Crystal & Space group & Functional & Remark & Result \\
\hline
cubic Mg4TlAg3 & Im-3m, cubic & GGA-PBEsol & - & conventional cell volume 302.2 Å³; number of formula units Z 2 \\
monoclinic InGa4P2N2Sb & Cm, monoclinic & r²SCAN & - & conventional cell volume (Z = 2) 372.1 Å³; volume per atom 18.60 Å³ \\
Li2MgCoN2 & R3m & AM05 & not the ground state & conventional cell volume (hexagonal axes, 18 atoms) 168.1 Å³; volume per atom 9.337 Å³ \\
tetragonal Pt2Co3NiCu2Ru8 & I4mm, tetragonal & SevenNet-l3i5 (machine-learned potential) & - & conventional cell volume 422.3 Å³; number of formula units Z 2; volume per atom 13.20 Å³ \\
orthorhombic indium orthoniobate & Cmmm, orthorhombic & GGA-PBE & - & conventional cell volume 153.8 Å³; number of formula units Z 2; volume per atom 12.82 Å³ \\
trigonal CdHgSeTe & P3m1, trigonal & SevenNet-l3i5 (machine-learned potential) & - & conventional cell volume (4 atoms) 134.5 Å³ \\
rhombohedral BSF & R3m, rhombohedral & r2SCAN+rVV10 & - & conventional cell volume (hexagonal axes, 9 atoms) 121.1 Å³; volume per atom 13.45 Å³ \\
LaZnAl & C2/m & MACE-MPA-0 (machine-learned potential) & - & conventional cell volume 284.0 Å³; number of formula units Z 4 \\
rhombohedral rubidium niobate & R3m, rhombohedral & r²SCAN & - & conventional cell volume (hexagonal axes, 15 atoms) 205.8 Å³ \\
IrO2 & P42/mnm & GGA-PBEsol & - & conventional cell volume (6 atoms) 62.87 Å³; volume per atom 10.48 Å³ \\
PtAgBr6 & C2/m & optB88-vdW & - & conventional cell volume 441.6 Å³; number of atoms in the cell 16 \\
CsCuSiS3 & C2/m & r2SCAN+rVV10 & - & conventional cell volume (24 atoms) 642.5 Å³ \\
triclinic Ti2Nb3C & P-1, triclinic & r²SCAN & - & conventional cell volume (Z = 12) 1126 Å³ \\
SnF4 & I4/mmm & r2SCAN+D3(BJ) & - & conventional cell volume 127.7 Å³; number of atoms in the cell 10 \\
triclinic Ta2AgF12 & P-1, triclinic & r2SCAN+D3(BJ) & - & conventional cell volume 211.2 Å³; number of atoms in the cell 15 \\
monoclinic In4N2PSb & Cm, monoclinic & GGA-PBEsol & - & conventional cell volume 349.4 Å³; number of formula units Z 2; volume per atom 21.84 Å³ \\
hexagonal BaAgBi & P63/mmc, hexagonal & r²SCAN & - & conventional cell volume 200.7 Å³; number of formula units Z 2; volume per atom 33.46 Å³ \\
trigonal SnGeCO & P3m1, trigonal & GGA-PBE & - & conventional cell volume (Z = 1) 64.02 Å³ \\
CsYbF3 & Pm-3m & r2SCAN+rVV10 & - & conventional cell volume 85.25 Å³; number of atoms in the cell 5 \\
cubic Al4AsSb3 & P-43m, cubic & PET-OMat-S (machine-learned potential) & - & conventional cell volume (8 atoms) 227.7 Å³ \\
Cu2MnSbS4 & I-42m & r²SCAN & - & conventional cell volume 332.3 Å³; number of formula units Z 2 \\
orthorhombic HfCoCuAl & Pmm2, orthorhombic & SOGGA & - & conventional cell volume (4 atoms) 56.10 Å³; volume per atom 14.03 Å³ \\
monoclinic W3SbSe5 & Pm, monoclinic & r2SCAN+rVV10 & - & conventional cell volume (Z = 2) 379.8 Å³ \\
rhombohedral Ti2MnB6 & R-3m, rhombohedral & PET-OMat-S (machine-learned potential) & - & conventional cell volume (hexagonal axes) 222.7 Å³; number of atoms in the cell 27; volume per atom 8.249 Å³ \\